With r²SCAN+SOC, we obtain for HfZn3AlGa2 (C2/m) (C2/m order with 33% unlike pairs) (remark: doubtful: it includes the strain energy of another functional's geometry) a total energy with respect to the C2/m configuration with 67% unlike-atom pairs of 3.333 meV/atom.